DFT results

Crystal & Symmetry & Case & Functional & Density of states within about 0.4 eV of the Fermi level [states/eV per atom] \\
\hline
NbNi₂Al₅ & C2/m & iron substituting for nickel (FeNi), substituted fraction x = 1/8 & BEEF-vdW & 0.332 \\